Cu1 F8 Hg2 Na1 (space group Cmmm, orthorhombic) by r2SCAN meta-GGA → cell volume 346.3 Å³, number of atoms in the cell 24
Co1 Fe1 Ge1 V1 (space group P4mm, tetragonal) by DFT (PBEsol) → unit cell volume (Z = 1) 46.29 Å³
Ag2 Ba1 Se2 (space group I4/mmm, tetragonal) by HSE06 hybrid DFT → cell volume V (Z = 2) 251.6 Å³
Cu3 F12 Fe1 Fr2 (space group C2/m, monoclinic) by r2SCAN+U → unit-cell volume (Z = 2) 553.7 Å³
ordered Mg$_{0.25}$Cd$_{0.5}$Zn$_{0.25}$O (space group Cm, monoclinic) by DFT (PBEsol) → unit cell volume (16 atoms) 223.6 Å³
Ag8 Ni1 (space group I4/mmm, tetragonal) by MACE-MPA-0 (machine-learned potential) → unit-cell volume 310.2 Å³, number of atoms in the cell 18, volume per atom 17.24 Å³
ordered K$_{0.5}$Na$_{0.5}$AgTe (space group P$\bar{3}$m1, trigonal) by r2SCAN meta-GGA → unit cell volume (6 atoms) 171.6 Å³
CaAgSi3 (space group I4mm) by WC → unit cell volume (Z = 2) 186.5 Å³
K1 S4 Si1 Yb1 (space group P2$_1$, monoclinic) by HSE06 hybrid DFT → cell volume 346.8 Å³, number of atoms in the cell 14, volume per atom 24.77 Å³
PtSi4C4Sn (space group P3m1) by DFT-LDA → conventional cell volume (Z = 1) 124.3 Å³, volume per atom 12.43 Å³
SrCaAgSb (space group F-43m) by MACE-MPA-0 (machine-learned potential) → volume of the unit cell (Z = 4) 473.3 Å³
Mo3 W1 (space group P$\bar{1}$, triclinic) by EAM (force field) → cell volume V 126.0 Å³, number of formula units Z 2